* ScNiGa4Si (P4/mmm): r2SCAN meta-GGA volume of the unit cell 110.5 Å³, number of formula units Z 1
* WMo (Amm2): EAM (force field) volume of the unit cell 253.5 Å³, number of atoms in the cell 16, volume per atom 15.84 Å³
* V$_3$CeO$_9$ (P2$_1$/m): r2SCAN meta-GGA volume of the unit cell 289.4 Å³, number of atoms in the cell 26
* RhZrHf$_4$ (P4/mmm): DFT (PBEsol) volume of the unit cell 120.7 Å³, number of atoms in the cell 6, volume per atom 20.12 Å³
* Sn$_2$MgP$_2$ (Cmc2$_1$): vdW-DF3-opt2 volume of the unit cell 490.3 Å³, number of formula units Z 4, volume per atom 24.51 Å³
* Nb$_2$SrSe$_4$ (P2$_1$2$_1$2$_1$): r2SCAN+rVV10 volume of the unit cell 665.3 Å³, number of atoms in the cell 28, volume per atom 23.76 Å³
* W$_2$TaTi$_2$N$_5$ (P3m1): DFT-LDA volume of the unit cell 97.87 Å³, number of formula units Z 1
* Nb3FeCu (Fmmm): DFT (PBEsol) volume of the unit cell (Z = 8) 619.1 Å³, volume per atom 15.48 Å³
* InZnF$_6$ (R$\bar{3}$): PET-MAD-S 1.6 (machine-learned potential) volume of the unit cell (hexagonal axes) 309.3 Å³, number of atoms in the cell 24, volume per atom 12.89 Å³
* InScN$_2$ (P4/nmm): DFT (PBE) volume of the unit cell 98.21 Å³, number of formula units Z 2
* half-Heusler SnPdHf (F$\bar{4}$3m): DFT (PBEsol) volume of the unit cell 247.2 Å³, number of atoms in the cell 12, volume per atom 20.60 Å³
* SrSmMnO4 (I4mm): r2SCAN+U volume of the unit cell (Z = 2) 181.6 Å³
* La$_3$Y$_5$Sb$_8$ (R$\bar{3}$m): r2SCAN meta-GGA volume of the unit cell (hexagonal axes) 1532 Å³, number of atoms in the cell 48
* Be$_2$SeS (P$\bar{4}$m2): r2SCAN meta-GGA volume of the unit cell 63.08 Å³, number of formula units Z 1, volume per atom 15.77 Å³
* PtGa2I8 (C2/m): rev-vdW-DF2 volume of the unit cell 859.5 Å³, number of atoms in the cell 22
* Ga$_2$PtAgTi$_2$ (P$\bar{6}$m2): r2SCAN+SOC volume of the unit cell 93.94 Å³, number of atoms in the cell 6
* Hg$_3$BaS$_4$ (I222): HSEsol volume of the unit cell (16 atoms) 415.8 Å³, volume per atom 25.99 Å³
* Ni$_3$TlO$_6$ (C2/m): r2SCAN meta-GGA volume of the unit cell (Z = 2) 233.8 Å³
* Al$_2$FeBa$_2$O$_6$ (C2/m): PBE+U volume of the unit cell 332.9 Å³, number of formula units Z 2, volume per atom 15.13 Å³
* rocksalt CdTe: optB88-vdW volume of the unit cell 232.7 Å³, number of atoms in the cell 8
* AuHg2BSe4 (I-4): MACE-MPA-0 (machine-learned potential) volume of the unit cell (16 atoms) 401.1 Å³
* AuSrAs (P6$_3$/mmc): r2SCAN meta-GGA volume of the unit cell (Z = 2) 148.7 Å³
* VPrO$_3$ (Pm$\bar{3}$m): DFT (PBEsol) volume of the unit cell (Z = 1) 55.06 Å³
* Zr$_2$MgAs$_2$ (P4/mbm): PET-OMAD-S (machine-learned potential) volume of the unit cell 187.5 Å³, number of formula units Z 2
* Ga$_4$Pb$_3$SrO$_{10}$ (P1): DFT (PBEsol) volume of the unit cell (Z = 1) 242.5 Å³
* Bi$_4$Cd$_2$CaBa (Imma): r2SCAN meta-GGA volume of the unit cell 1034 Å³, number of atoms in the cell 32, volume per atom 32.33 Å³
* Ta$_3$NbSi$_4$ (Pmmm): PET-OMat-S (machine-learned potential) volume of the unit cell (8 atoms) 127.1 Å³, volume per atom 15.89 Å³
* Pd$_3$Ta$_2$ (Fmmm): r2SCAN+SOC volume of the unit cell 317.2 Å³, number of formula units Z 4
* IrIn$_{19}$Bi$_{12}$O$_{48}$ (P1): r2SCANh volume of the unit cell 1170 Å³, number of formula units Z 1
* MnTe (Fm$\bar{3}$m): CHGNet 0.3.0 (machine-learned potential) volume of the unit cell (Z = 4) 189.8 Å³, volume per atom 23.73 Å³
* SnAg$_2$MgS$_4$ (P$\bar{4}$2m): SCAN volume of the unit cell (Z = 1) 188.7 Å³
* Ni$_2$NbTa (P4/mmm): DFT-LDA volume of the unit cell 53.67 Å³, number of formula units Z 1